Computed values

orthorhombic Tm3B5O12 [Pmna], Tm self-interstitial (Tm_i) by r2SCAN with HSE06 band edges -> luminescence band width at room temperature for capture of a hole by the defect with charge +2 0.71 eV
orthorhombic Ir4MoNb3 [Pmmm] by r²SCAN -> average imaginary part of the interband relative permittivity (800–2500 nm) 30
monoclinic PuK2F7 [C2/c] by r2SCAN+U -> net magnetic moment μ 0.30 μ_B/atom
monoclinic C4H10Cl2GaN [P21/c] by r2SCAN + spin-orbit coupling -> valence-band spin-splitting energy 0.00 meV, VB spin-splitting coefficient α 0.00 eV Å, conduction-band spin splitting 0.00 meV, spin-splitting coefficient α for conduction electrons 0.00 eV Å